Simulation summary

At the PET-MAD-S 1.6 (machine-learned potential) level, TiPdSi2 (P21/m) shows a cell volume of 119.4 Å³ and a number of formula units Z of 2. According to r2SCAN+rVV10, Si₂H₂Cl₄ (P2₁/c) has a volume of the conventional unit cell (Z = 2) of 361.5 Å³. According to r2SCAN+U, CeMnTeO6 (P-31c) has a unit cell volume (18 atoms) of 235.4 Å³. At the PBEsol level, MgBC (P6₃/mmc) shows a volume of the conventional unit cell (Z = 2) of 52.14 Å³ and a volume per atom of 8.690 Å³. According to r2SCAN, vanadium(II) sulfide (Cmcm) has a volume of the unit cell of 255.0 Å³, a number of formula units Z of 8 and a volume per atom of 15.94 Å³. According to rev-vdW-DF2, zirconium(IV) telluride (R3̄m) has a unit cell volume (hexagonal axes) of 279.4 Å³ and a number of atoms in the cell of 9. At the r2SCAN level, sodium ozonide (Imm2) shows a conventional cell volume (Z = 2) of 104.4 Å³. At the PBE level, the Pt-Ga compound Pt₂Ga₃ (P3̄m1) shows a conventional cell volume of 85.09 Å³, a number of atoms in the cell of 5 and a volume per atom of 17.02 Å³. At the LDA level, the Ba-Zn-In compound BaZnIn₃ (I4̄m2) shows a cell volume V (10 atoms) of 259.8 Å³. According to r2SCAN, the Nb-Co-Ir compound Nb₂Co₃Ir (R3̄m) has a unit cell volume (hexagonal axes, 18 atoms) of 239.4 Å³ and a volume per atom of 13.30 Å³. At the r2SCAN level, the Ta-W compound Ta₅W (Cmmm) shows a volume of the conventional unit cell of 211.6 Å³ and a number of formula units Z of 2. At the r2SCAN level, OsIr₂B₂ (osmium iridium boride) (I4/mmm) shows a cell volume V (10 atoms) of 112.0 Å³. At the r2SCAN level, LiB3C (Pnma) shows a unit cell volume of 155.8 Å³ and a number of atoms in the cell of 20. At the r2SCAN level, the Ta-Ni compound Ta₃Ni₄ (I4/mmm) shows a conventional cell volume (Z = 2) of 191.9 Å³. According to PBEsol, ScGaAlN₃ (scandium gallium aluminum nitride) (Imm2) has a volume of the conventional unit cell (Z = 2) of 116.5 Å³. According to r2SCAN, the Ta-Cr-Ir compound Ta₂CrIr (P4/mmm) has a volume of the conventional unit cell of 61.39 Å³ and a number of formula units Z of 1.